perovskite PrCrO3 by r²SCAN+U => largest spin moment within a sphere without 4f moments 2.38 μB, mean spin splitting in the top 1 eV of filled states 0.015 eV, mean spin splitting in the bottom 1 eV of empty states 0.008 eV, best other order less best altermagnet 7.9 meV per magnetic atom